CsGdSe2 (R-3m, #166) / DFT-r2SCAN (remark: doubtful: it includes the strain energy of another functional's geometry) / formation energy -1.98 eV/atom
VNi (Pmma) / DFT-r2SCAN / reflectivity at 450 nm 59 % / reflectivity at 550 nm 61 % / reflectivity at 633 nm 58 % / reflectivity at 650 nm 58 %
LiTiCoSn (F-43m, #216), cell parameters taken from LiTiRhSn / DFT-r2SCAN / bulk modulus 53 GPa
C13H18N6O (P-1, #2) / DFT-HSE06 / calculated electronic band gap 3.90 eV
ScRu4ZnGa2 (P4/mmm, #123) / DFT-r2SCAN / volume dependence of the magnetic moment, ∂ln m/∂ln V 2.51 / bulk modulus of elasticity 192 GPa
ordered Ga0.2Al0.8As0.8Sb0.2 (I-4m2, #119) / GFN1-xTB (tight binding) / lowest ω_opt(Γ) (< 0 if imaginary) -31.34 cm^-1
Be2PN3 (Cmc2_1, #36), conduction electrons / HSE06+SOC / thermopower at room temperature for a doping level of 1e+18 cm⁻³ -418 μV K⁻¹ / thermopower at room temperature for a doping level of 1e+19 cm⁻³ -226 μV K⁻¹ / thermopower at room temperature for a doping level of 1e+20 cm⁻³ -76 μV K⁻¹ / thermopower at room temperature for a doping level of 1e+21 cm⁻³ -55 μV K⁻¹
Na2Mn(CO3)(PO4) (P2_1/m, #11) / r²SCAN+SOC / orbital moment μL of Mn for spins parallel to [1 0 −0.30] -0.022 Bohr magnetons